First-principles data

Q: What does AM05 give for double perovskite WMnBa₂O₆ (remark: not the ground state)?
A: The total spin moment is 5.0 μB per formula unit.

Q: What does DFT (r2SCAN) give for strontium zinc antimonide (Sr₂ZnSb₂) [Pmmn]?
A: The total spin moment is 0.00 μB per formula unit.

Task: estimate the DFT (r2SCAN) result for barium mercury oxide (Ba₂HgO₃) [Immm].
Answer: total spin moment 0.00 μB per formula unit

Q: What does HSEsol give for lithium tantalum nitride (LiTaN₂) [R-3m]?
A: The total spin moment is 0.00 μB per formula unit.

Q: What does DFT (r2SCAN) give for Lu₃PdAl₅ intermetallic [P-62m]?
A: The total spin moment is 0.00 μB per formula unit.

Q: What does TPSS give for titanium nitride (TiN) [P-6m2] (remark: doubtful)?
A: The total spin moment is 0.47 μB per formula unit.

Q: What does DFT (PBEsol) give for Sr2ScReO6 [Fm-3m] (remark: doubtful; another spin order may be lower)?
A: The total spin moment is 0.61 μB per formula unit.

Q: What does DFT (LDA) give for Mn2AuZn [P4/mmm]?
A: The total spin moment is 0.00 μB per formula unit.

Q: What does r2SCAN+D3 give for Cl₄O₂Br₂ [C2]?
A: The total spin moment is 0.00 μB per formula unit.